Simulation summary

Formula & Symmetry & Functional & Calculated minimum direct band gap with spin-orbit coupling [eV] \\
\hline
KBaInSb2 & C2/m & r2SCAN+rVV10 & 0.31 \\
orthorhombic CsK₄I₅ & Immm & r2SCAN+rVV10 & 4.15 \\